Simulation summary

Q: What does HSE03 give for TaCrIrNi (Pmmm) (remark: another spin order may be lower)?
A: The magnetic moment is 2.12 μB/formula unit.

Task: estimate the r2SCAN result for KYMgCl6 (P312).
Answer: magnetic moment 0.00 μB/formula unit

Task: estimate the r2SCAN result for brookite (titanium(IV) oxide).
Answer: magnetic moment 0.00 μB/formula unit

Q: What does r2SCAN give for MnNi3Ga (Cmmm)?
A: The magnetic moment is 0.00 μB/formula unit.

Task: estimate the r2SCAN result for Ti2TcFe (Fm-3m).
Answer: magnetic moment 0.47 μB/formula unit

Task: estimate the PBE result for zirconium(I) bromide (P4/nmm).
Answer: magnetic moment 0.00 μB/formula unit

Task: estimate the r2SCAN result for YMg (P4/nmm).
Answer: magnetic moment 0.00 μB/formula unit

Q: What does r2SCAN give for ScTiFe4 (F-43m)?
A: The magnetic moment is 6.83 μB/formula unit.

Q: What does r2SCAN give for SrP2N4 (P21)?
A: The magnetic moment is 0.00 μB/formula unit.

Q: What does HSE06 give for lanthanum(III) tungstate (C2/c)?
A: The magnetic moment is 0.00 μB/formula unit.

Task: estimate the HSE06 result for Lu4Sc4GaAl7O24 (P-1).
Answer: magnetic moment 0.00 μB/formula unit

Q: What does PBEsol give for FeNi6Al (P4/mmm)?
A: The magnetic moment is 5.28 μB/formula unit.

Q: What does r2SCAN+U give for Mg3Mn3V4O16 (R32)?
A: The magnetic moment is 0.00 μB/formula unit.

Q: What does DD-RSH-CAM give for YCuF6 (R-3) (remark: other calculations of this phase find no net moment)?
A: The magnetic moment is 2.0 μB/formula unit.

Q: What does r2SCAN give for BaZn2Ge2 (I4/mmm)?
A: The magnetic moment is 0.00 μB/formula unit.

Q: What does r2SCAN+rVV10 give for barium dichloride (P-62m)?
A: The magnetic moment is 0.00 μB/formula unit.

Task: estimate the r2SCAN+U result for CoAuO2 (Pna2_1).
Answer: magnetic moment 0.00 μB/formula unit

Task: estimate the r2SCAN+rVV10 result for chromium antimonate (I4_1md).
Answer: magnetic moment 0.00 μB/formula unit

Task: estimate the PBEsol+SOC result for MnRh (Pm-3m) (remark: other calculations of this phase find no net moment).
Answer: magnetic moment 4.04 μB/formula unit

Task: estimate the PBE result for LiEuAs (P-62m).
Answer: magnetic moment 7.00 μB/formula unit

Q: What does HSE06 give for Ag2GaAlSe4 (I-4)?
A: The magnetic moment is 0.00 μB/formula unit.

Task: estimate the r2SCAN+U result for Li4FeSi2O7 (Cc).
Answer: magnetic moment 4.00 μB/formula unit

Q: What does r2SCAN+rVV10 give for Nb3Te4S2 (C2/m)?
A: The magnetic moment is 0.00 μB/formula unit.

Q: What does PBE give for Ni5Pt4Al7 (P-43m)?
A: The magnetic moment is 0.00 μB/formula unit.

Q: What does r2SCANh give for Li2CuPO4 (I-42m)?
A: The magnetic moment is 0.00 μB/formula unit.

Q: What does SCAN give for OsAlO4 (P2_1/c) (remark: other calculations of this phase find no net moment)?
A: The magnetic moment is 0.99 μB/formula unit.

Task: estimate the r2SCAN+rVV10 result for LiLaZnAs2 (P3m1).
Answer: magnetic moment 0.00 μB/formula unit

Q: What does r2SCAN+U+rVV10 give for Mn2BrCl4 (Fdd2)?
A: The magnetic moment is 0.00 μB/formula unit.

Task: estimate the PBE result for Fe2V3CGe3 (P6_3/mcm).
Answer: magnetic moment 0.00 μB/formula unit

Q: What does r2SCAN+U give for Ag3NiCl8 (P-3)?
A: The magnetic moment is 0.00 μB/formula unit.

Q: What does r2SCAN give for Ti4VC2N3 (R-3m)?
A: The magnetic moment is 0.00 μB/formula unit.

Task: estimate the r2SCAN+rVV10 result for WV3S4Te4 (P3m1) (remark: another spin order may be lower).
Answer: magnetic moment 3.24 μB/formula unit